DFT results

Within r2SCAN+D4, ZrBr2 in No. 194 is found to have a crystallographic density Dx of 5.47 g cm⁻³ and an energy relative to competing phases of -50 meV per atom. In experiments on ZrBr2 (phase not stated), the density is 5 g/cm³.